Simulation summary

| compound | space group | method | result |
|---|---|---|---|
| KAgZn₃S₂O₂ | Cm | r²SCAN+rVV10 | cell volume V 297.5 Å³; number of atoms in the cell 18 |
| Ba₂PoTe | P4/mmm | DFT-PBEsol | volume of the unit cell 172.6 Å³; number of atoms in the cell 4 |